Computed values

Ti4SiN2S (space group P-6m2, #187) was studied in r²SCAN, where its unscreened Drude plasma energy equals 4.45 eV, its lowest unscreened intraband plasma energy over electric-field directions equals 2.60 eV, its lowest plasmon frequency equals 16.59 eV, its plasmonic quality factor −ε1/ε2 at 633 nm equals 0.23, its solar absorptance αs (opaque) equals 40 % and its visible transmittance T_vis at a film thickness of 10 nm equals 24 %.

Within r2SCAN+rVV10, the strontium aluminum phosphide Sr3AlP3 (space group Cmce, #64) is found to have a hull distance of 0.0 meV/atom, a cohesive energy (E_coh) of 4.15 eV/atom and a theoretical density of 3.43 g/cm³.